According to r²SCAN, HoPtIn [P-62m, No. 189] has a formation energy of -1.15 eV per atom.
At the r²SCAN level, Sc2NiPtSb2 [Pm, No. 6] shows a formation energy of -1.13 eV per atom.
According to r²SCAN, Li2Pb3PaS6 [C2/m, No. 12] has a formation energy of -1.18 eV per atom.
According to BEEF-vdW, VRhAuZn [I-4m2, No. 119] has a formation energy of -0.16 eV per atom.